Calculated properties

formula	space group	measured	theory	result
KHg5Cl11	C2/m	-	r2SCAN+rVV10	ΔE_hull 0.0 meV/atom; crystal binding energy relative to isolated atoms 2.15 eV per atom; density 5.24 g/cm^3; E_form (SOC) -1.022 eV per atom
Sc2TeS2	Immm, orthorhombic	-	r2SCAN+rVV10	ΔE_hull 25 meV/atom; crystal binding energy relative to isolated atoms 5.35 eV per atom; density 3.77 g/cm^3; E_form (SOC) -1.929 eV per atom
Gd(TeO3)F	P2_1/m, monoclinic	-	r2SCAN	ΔE_hull 37 meV/atom; crystal binding energy relative to isolated atoms 5.22 eV per atom; density 5.31 g/cm^3; E_form (SOC) -2.593 eV per atom
Sr3US7	Imm2, orthorhombic	-	r2SCAN+rVV10	ΔE_hull 12 meV/atom; crystal binding energy relative to isolated atoms 4.89 eV per atom; density 4.41 g/cm^3; E_form (SOC) -1.845 eV per atom
Rb3NaCr2O8	P-3m1, trigonal	-	r2SCAN	ΔE_hull 0.0 meV/atom; crystal binding energy relative to isolated atoms 4.50 eV per atom; density 3.57 g/cm^3
Ag3I2Cl	P3m1, trigonal	-	r2SCAN+rVV10	ΔE_hull 59 meV/atom; crystal binding energy relative to isolated atoms 2.63 eV per atom; density 5.38 g/cm^3; E_form (SOC) -0.333 eV per atom
FePdF6	R-3, rhombohedral	-	r2SCAN+U	ΔE_hull 45 meV/atom; density 4.55 g/cm^3
KMoCl5	C2/c, monoclinic	-	r2SCAN+U+rVV10	ΔE_hull 85 meV/atom; density 2.66 g/cm^3
CuTiTeO6	C2/c	-	r2SCAN	ΔE_hull 67 meV/atom; crystal binding energy relative to isolated atoms 4.76 eV per atom; density 5.46 g/cm^3; E_form (SOC) -1.650 eV per atom
RaCoCl4	I4_1/amd, tetragonal	-	r2SCAN+U+rVV10	ΔE_hull 67 meV/atom; density 3.57 g/cm^3; E_form (SOC) -1.909 eV per atom
BaGa4O7	Pmn2_1, orthorhombic	-	r2SCAN	ΔE_hull 37 meV/atom; crystal binding energy relative to isolated atoms 5.05 eV per atom; density 5.13 g/cm^3
niobium oxytrichloride (NbOCl3)	P-42_1m, tetragonal	NbOCl3 (P42/mnm): density = 3.05 g/cm³	r2SCAN+rVV10	ΔE_hull 0.0 meV/atom; crystal binding energy relative to isolated atoms 4.69 eV per atom; density 3.14 g/cm^3